Calculated properties

| crystal | space group | theory | result |
|---|---|---|---|
| EuSbO4 | P21/c | r²SCAN | vibrational entropy (50 K) 7.2 J/(mol K); vibrational entropy (100 K) 28.8 J/(mol K); vibrational entropy (200 K) 76.8 J/(mol K); vibrational entropy (298 K) 118.2 J/(mol K); vibrational entropy (600 K) 208.2 J/(mol K); vibrational entropy (1000 K) 280.8 J/(mol K) |
| Sc3Pt2Ga3 | P-62m | r²SCAN | energy above hull 92 meV/atom; cohesive energy 4.95 eV/atom; states at Fermi level 0.52 per eV per atom; unenhanced Sommerfeld coefficient 9.92 mJ/(mol K²); density 8.38 g/cm³; formation energy with spin-orbit coupling -0.945 eV/atom |
| Y4InAsTe2 | P2/m | r²SCAN+rVV10 | energy above hull 71 meV/atom; cohesive energy 4.91 eV/atom; states at Fermi level 0.24 per eV per atom; unenhanced Sommerfeld coefficient 4.64 mJ/(mol K²); density 5.91 g/cm³; formation energy with spin-orbit coupling -1.394 eV/atom |
| SrMgNiH4 | P213 | r²SCAN | isochoric heat capacity (50 K) 22.4 J/(mol K); isochoric heat capacity (100 K) 48.3 J/(mol K); isochoric heat capacity (200 K) 79.8 J/(mol K); isochoric heat capacity (298 K) 101.5 J/(mol K); isochoric heat capacity (600 K) 138.6 J/(mol K); isochoric heat capacity (1000 K) 158.2 J/(mol K) |